Calculated properties

Formula	Space group	Method	Result
BaCa3Se4	Cmmm	r2SCAN	cell volume 462.1 Å³; number of formula units Z 2; volume per atom 28.88 Å³
Si₃Sb₄	P4̄3m, No. 215	PET-OMat-S (machine-learned potential)	conventional cell volume (Z = 1) 200.5 Å³